Simulation summary

monoclinic Cs2Rb2IrO4 [C2/m] by r2SCAN → calculated smallest direct band-gap energy Eg,dir 0.93 eV, calculated band gap including spin-orbit coupling 0.86 eV